formula  symmetry  method  result
RbNiInF6  No. 74  PBE+U  unit-cell volume (Z = 4) 626.4 Å³; volume per atom 17.40 Å³
Ag3PSe4  Pmn21  r2SCAN  unit cell volume 390.0 Å³; number of formula units Z 2
RbCdHfF7  Cmcm  r2SCAN  unit cell volume (Z = 4) 640.4 Å³
BaCaZnSb2  No. 36  r2SCAN  volume of the conventional unit cell 633.2 Å³; number of formula units Z 4
NbCo4Pt  No. 216  r2SCAN  unit cell volume 301.9 Å³; number of atoms in the cell 24
Si2H2Cl4  No. 14  r²SCAN+rVV10  conventional cell volume 361.5 Å³; number of atoms in the cell 16; volume per atom 22.60 Å³
SrNb(PO4)2  C2/m  r2SCAN  unit cell volume 327.8 Å³; number of formula units Z 2; volume per atom 13.66 Å³
Rb2AgRhCl6  Fm-3m  PBEsol  unit-cell volume (Z = 4) 974.9 Å³